SnGe3Si6 in Imm2; DFT-PBEsol; lowest optical-branch frequency at the BZ center (negative for an imaginary mode) 51.75 1/cm
BaMnO2Cl in Cmcm, no. 63; r2SCAN+U; computed VBM–CBM gap 3.4 eV
HfIn2 in Cmmm, no. 65; DFT (r2SCAN); imaginary part of the dielectric constant due to interband transitions at 0.5 eV 53; imaginary part of the dielectric constant due to interband transitions at 0.75 eV 40; imaginary part of the dielectric constant due to interband transitions at 1 eV 33; imaginary part of the dielectric constant due to interband transitions at 1.25 eV 30; imaginary part of the dielectric constant due to interband transitions at 1.5 eV 28; imaginary part of the dielectric constant due to interband transitions at 2 eV 29
pyrochlore Ca2Sb2O7; DFT (r2SCAN); effective LO phonon energy ħω_LO 70 meV
Sr5BiNi2O10 in I4/mmm, no. 139; r2SCAN+U; logarithmic volume derivative of the magnetic moment 3.42; bulk modulus 103 GPa
α-Al2O3 in R-3c, P on O's site; r2SCAN with HSE06 band edges (remark: further charges may be stable); FWHM at 300 K of the luminescence from hole capture by a centre of charge -1 0.78 eV
Mg2Zn3SeTe4 in R3m; DFT-PBEsol; lowest optical-branch frequency at the BZ center (negative for an imaginary mode) 27.97 1/cm
Ni3AuSb8 in R-3, no. 148, neutral antimony on the nickel site, 48 atoms/cell; DFT (r2SCAN); mean outward displacement of first-shell atoms from the defect site 0.323 Å; displacement d_max of the most displaced host atom 0.339 Å
NaLiMnCl4 in Imma, no. 74; r2SCAN+U; occupation n_3d per Mn atom 5.2; centroid of the occupied Mn 3d PDOS (E_VBM = 0) -2.66 eV; occupation n_3p per Cl atom 5.7; centroid of the occupied Cl 3p PDOS (E_VBM = 0) -2.00 eV
Sn2GeSi2 in R-3m, no. 166, under biaxial strain of +1.6% in the (0001) plane, other dimensions fixed; DFT (r2SCAN); average nearest-neighbor distance 2.520 Å; d_min(Sn–first shell) 2.606 Å; longest center-to-vertex distance in the Sn coordination polyhedron 2.848 Å
La2AgZn4Ge3 in P-4m2, no. 115; DFT (r2SCAN); heat of formation -0.5 eV per atom
In3Te in Pnma, (110) surface, 8.8 Å film; OFR2; vacuum work function 3.8 eV
C14H18N4O4S2 in P-1, no. 2; r2SCAN+rVV10; elastic constant C44 6.1 GPa; elastic constant C55 7.3 GPa; elastic constant C66 6.8 GPa; elastic constant C14 0.2 GPa; elastic constant C15 -5.2 GPa; elastic constant C16 1.2 GPa
SrNiGa6 in P4/mmm, no. 123; DFT (r2SCAN); real part of the dielectric constant at a wavelength of 633 nm -1.4; imaginary relative permittivity (2nk) at 633 nm 22
Fe3Al in R-3m, no. 166; DFT (r2SCAN); V/N 12 Å³ per atom
La2CuN in Cmcm; DFT (r2SCAN); 450 nm reflectance 38 %; 550 nm reflectance 39 %; 633 nm reflectance 41 %; 650 nm reflectance 41 %